Simulation summary

[r²SCAN] Mg2STe (I-42d, tetragonal): formation energy = -1.33 eV per atom
[DFT-LDA] MgBe3Se4 (P-43m): formation energy = -0.85 eV per atom